Simulation summary

## Zn3Hg6Eu2 (No. 167)
PBE+U results
unit cell volume (hexagonal axes, Z = 6): 1604 Å³

## In2AgSr (No. 160)
DFT (r2SCAN) results
unit cell volume (hexagonal axes, Z = 3): 345.1 Å³

## NiCoB (No. 69)
PET-OMat-S (machine-learned potential) results
unit cell volume (24 atoms): 207.5 Å³

## TbReB4 (Pbam)
DFT (r2SCAN) results
unit cell volume: 249.4 Å³
number of atoms in the cell: 24

## Gd2Fe2Br (P63/mmc)
DFT (r2SCAN) results
unit cell volume (10 atoms): 222.6 Å³

## Mn5KBr12 (No. 12)
r2SCAN+U+rVV10 results
unit cell volume: 1013 Å³
number of atoms in the cell: 36

## AgIr2Mg6 (No. 164)
DFT (PBEsol) results
unit cell volume (Z = 1): 151.6 Å³

## AlHf2Ge (No. 38)
DFT (PBEsol) results
unit cell volume (8 atoms): 144.9 Å³
volume per atom: 18.11 Å³

## WTaN2 (No. 26)
DFT (PBEsol) results
unit cell volume: 97.05 Å³
number of atoms in the cell: 8

## 2H-SnS2 (No. 164)
PET-OMATPES (a learned potential that was trained on r2SCAN), at its own relaxed structure and not DFT's results
unit cell volume: 73.17 Å³
number of atoms in the cell: 3

## Cu3Ni3Sb2 (No. 25)
PET-OMat-S (machine-learned potential) results
unit cell volume (8 atoms): 109.6 Å³

## BeBaPH (No. 156)
DFT (r2SCAN) results
unit cell volume: 69.63 Å³
number of atoms in the cell: 4

## RbGeON (No. 46)
hybrid DFT (HSE06) results
unit cell volume: 256.2 Å³
number of formula units Z: 4
volume per atom: 16.01 Å³

## Zn3HgS4 (No. 156)
Stillinger-Weber (force field) results
unit cell volume: 168.5 Å³
number of atoms in the cell: 8
volume per atom: 21.06 Å³

## GaRh2Hf (No. 139)
DFT (PBEsol) results
unit cell volume: 120.5 Å³
number of atoms in the cell: 8
volume per atom: 15.07 Å³

## HgZn2Be7Te10 (P-4m2)
r2SCAN+rVV10 results
unit cell volume (20 atoms): 494.6 Å³